{"formula": "ScTiB4", "sg": "P6/mmm, hexagonal", "case": "1 + 1 superlattice", "xc": "r2SCAN", "remark": "doubtful: two programs disagree under PBEsol", "c-axis electron-phonon resistivity at room temperature [μΩ·cm]": 7.923}